Computed values

Formula, Space group, Method, Result
chalcopyrite CdSnAs2, -, HSE, unit-cell volume 454.1 Å³; number of formula units Z 4
BaSrPb4As4, P2/m, vdW-DF3-opt1, unit cell volume (10 atoms) 305.8 Å³; volume per atom 30.58 Å³
B1 N1, "P-6m2, No. 187", DFT-LDA, unit-cell volume (4 atoms) 34.87 Å³
Li1 Ni1 O2, "C2/m, No. 12", GGA-PBE, volume of the unit cell 69.08 Å³; number of atoms in the cell 8
Mo1 N6 Ta1 W4, "P-6m2, No. 187", r²SCAN, conventional cell volume (Z = 1) 124.0 Å³
C1 O4 V1, "C2/m, No. 12", r2SCAN+D4, cell volume (Z = 4) 315.8 Å³; volume per atom 13.16 Å³
Ca1 Cd1 O8 S2, "Amm2, No. 38", GGA-PBEsol, cell volume 297.2 Å³; number of formula units Z 2; volume per atom 12.38 Å³
ordered LaTa1.5Nb0.5Ir2, "C222, No. 21", MACE-MPA-0 (machine-learned potential), unit-cell volume (20 atoms) 431.7 Å³; volume per atom 21.58 Å³